Within r²SCAN, NiAs-type scandium monotelluride is found to have a conventional cell volume of 102.6 Å³ and a number of formula units Z of 2.
In5P2As2Sb (space group Imm2) was studied in PET-OMAD-S (machine-learned potential), where its unit cell volume (20 atoms) equals 564.8 Å³.
Zr2RhPt7 (space group Cmmm, #65) was studied in r²SCAN, where its conventional cell volume equals 318.6 Å³ and its number of atoms in the cell equals 20.
Hf3ZrO8 (space group P1) was studied in r²SCAN, where its cell volume V equals 139.2 Å³, its number of atoms in the cell equals 12 and its volume per atom equals 11.60 Å³.
ordered Ni3In0.5Al0.5 (space group P4/mmm, #123) was studied in GGA-PBEsol, where its volume of the conventional unit cell (8 atoms) equals 93.59 Å³ and its volume per atom equals 11.70 Å³.
Within r²SCAN, In2AlSb3 (space group Cm) is found to have a volume of the unit cell of 314.8 Å³ and a number of atoms in the cell of 12.
LaMn2Si2 (space group I4/mmm, #139) was studied in r²SCAN, where its conventional cell volume (Z = 2) equals 185.2 Å³ and its volume per atom equals 18.52 Å³.
SrWO2N (space group P1, #1) was studied in r²SCAN, where its unit cell volume (Z = 6) equals 378.0 Å³.
SnSi2 (space group P3m1, #156) was studied in LDA, where its unit cell volume (Z = 2) equals 142.1 Å³.
BaHAsO4·H2O (space group Pbca, #61) was studied in r²SCAN, where its unit cell volume (Z = 8) equals 997.6 Å³.
Within r2SCAN+rVV10, OsBrCl3 (space group P2_1/c, #14) is found to have a cell volume V (20 atoms) of 502.0 Å³.
Within r²SCAN, VSi15(CN2)8N16 (space group P1, #1) is found to have a cell volume V (56 atoms) of 733.6 Å³ and a volume per atom of 13.10 Å³.